Simulation summary

[GGA-PBE] Lu2O2S (space group P-3m1): volume of the conventional unit cell = 76.89 Å³, number of formula units Z = 1
[r²SCAN] AlAuMn (space group P4/mmm, tetragonal): unit cell volume (6 atoms) = 92.40 Å³
[r²SCAN] ZnMg₂YN₃ (space group P6₃/mmc, hexagonal): cell volume (Z = 2) = 180.5 Å³, volume per atom = 12.89 Å³
[SCAN+rVV10] Zn₂CdSeTe₂ (space group P2, monoclinic): cell volume = 151.3 Å³, number of formula units Z = 1
[PET-OMAD-S (machine-learned potential)] Zn₂Pb₂S₃Se (space group R3m, rhombohedral): volume of the unit cell (hexagonal axes, 24 atoms) = 630.9 Å³
[r²SCAN] Pt₂CaO₆ (space group P3̄1m, trigonal): volume of the unit cell (9 atoms) = 116.2 Å³
[r²SCAN+rVV10] CsLiO (space group P21/c): cell volume V = 228.4 Å³, number of formula units Z = 4
[HSE] IrHfLiSi (space group F4̄3m, cubic): unit-cell volume = 229.7 Å³, number of atoms in the cell = 16
[r²SCAN+rVV10] Ti₂SiS₅ (space group P1, triclinic): conventional cell volume (80 atoms) = 1632 Å³
[GGA-PBEsol] Ti₃WSi₂Ge₂ (space group Pmmm, orthorhombic): volume of the conventional unit cell (Z = 1) = 118.6 Å³, volume per atom = 14.83 Å³
[rev-vdW-DF2] Ti₃Br₅Cl (space group Cm, monoclinic) (remark: doubtful: it relaxed to a cell whose proportions differ from the given one's by over 8%): unit cell volume (Z = 2) = 396.6 Å³
[vdW-DF-cx] ZrSi₂S₆ (space group C2/m, monoclinic): volume of the unit cell = 382.0 Å³, number of atoms in the cell = 18
[GGA-PBEsol] Mo₆W₅V (space group Immm, orthorhombic): volume of the conventional unit cell (Z = 2) = 366.9 Å³
[GGA-PBEsol] Sn5Ge4Si3 (space group P3m1): cell volume V = 319.7 Å³, number of atoms in the cell = 12
[r²SCAN] half-Heusler RhHfSb: volume of the unit cell (Z = 4) = 245.9 Å³
[PET-MAD-S 1.6 (machine-learned potential)] 10H-zinc sulphide: volume of the unit cell (Z = 10) = 391.7 Å³